Compound; Space group; Method; Result
tetragonal CrWTa4; P4/mmm; r2SCAN; "energy above the hull (EAH) 47 meV atom⁻¹; E_coh 7.21 eV/atom; D(E_F) 0.87 per eV per atom; Sommerfeld constant without mass enhancement 12.36 mJ/(mol K²); calculated density 16 g/cc; formation energy E_f calculated with spin–orbit coupling (SOC) -0.002 eV/atom"
ScGaGe; Cmmm; r2SCAN; "energy above the hull (EAH) 64 meV atom⁻¹; E_coh 4.14 eV/atom; D(E_F) 0.42 per eV per atom; Sommerfeld constant without mass enhancement 3.00 mJ/(mol K²); calculated density 5.81 g/cc"
monoclinic chromium tetraphosphide (CrP4); C2/c; r2SCAN; "energy above the hull (EAH) 19 meV atom⁻¹; E_coh 3.71 eV/atom; D(E_F) 0.19 per eV per atom; Sommerfeld constant without mass enhancement 2.25 mJ/(mol K²); calculated density 3.73 g/cc"
Sr2CoRh2; Immm; r2SCAN; "energy above the hull (EAH) 52 meV atom⁻¹; E_coh 3.98 eV/atom; D(E_F) 0.57 per eV per atom; Sommerfeld constant without mass enhancement 6.75 mJ/(mol K²); calculated density 6.64 g/cc"
tetragonal Pt3TiCa2Si4; P-4m2; r2SCAN; "energy above the hull (EAH) 49 meV atom⁻¹; E_coh 5.40 eV/atom; D(E_F) 0.39 per eV per atom; Sommerfeld constant without mass enhancement 9.2 mJ/(mol K²); calculated density 7.72 g/cc; formation energy E_f calculated with spin–orbit coupling (SOC) -0.936 eV/atom"
Y3Co3Cu; Cmcm; r2SCAN; "energy above the hull (EAH) 43 meV atom⁻¹; E_coh 4.46 eV/atom; D(E_F) 0.33 per eV per atom; Sommerfeld constant without mass enhancement 5.46 mJ/(mol K²); calculated density 6.43 g/cc"
rhombohedral Al2Cu15La2; R-3m; r2SCAN; "energy above the hull (EAH) 48 meV atom⁻¹; E_coh 4.01 eV/atom; D(E_F) 0.55 per eV per atom; Sommerfeld constant without mass enhancement 24.9 mJ/(mol K²); calculated density 7.83 g/cc"
orthorhombic AcBa3S4; Cmmm; r2SCAN+rVV10; "energy above the hull (EAH) 4 meV atom⁻¹; E_coh 5.28 eV/atom; D(E_F) 0.25 per eV per atom; Sommerfeld constant without mass enhancement 4.72 mJ/(mol K²); calculated density 5.11 g/cc; formation energy E_f calculated with spin–orbit coupling (SOC) -2.422 eV/atom"
Ti4MoIn3; P4/mmm; r2SCAN; "energy above the hull (EAH) 40 meV atom⁻¹; E_coh 4.18 eV/atom; D(E_F) 0.56 per eV per atom; Sommerfeld constant without mass enhancement 10.64 mJ/(mol K²); calculated density 7.16 g/cc"
Hf2AuB2; Cmmm; r2SCAN; "energy above the hull (EAH) 79 meV atom⁻¹; E_coh 6.50 eV/atom; D(E_F) 0.37 per eV per atom; Sommerfeld constant without mass enhancement 4.35 mJ/(mol K²); calculated density 13.92 g/cc; formation energy E_f calculated with spin–orbit coupling (SOC) -0.807 eV/atom"
hexagonal Ga5Sr5Si; P-6m2; r2SCAN; "energy above the hull (EAH) 76 meV atom⁻¹; E_coh 3.00 eV/atom; D(E_F) 0.34 per eV per atom; Sommerfeld constant without mass enhancement 8.9 mJ/(mol K²); calculated density 4.63 g/cc"
CrPdAl2; P4/mmm; r2SCAN; "energy above the hull (EAH) 77 meV atom⁻¹; E_coh 4.19 eV/atom; D(E_F) 0.28 per eV per atom; Sommerfeld constant without mass enhancement 2.68 mJ/(mol K²); calculated density 6.14 g/cc"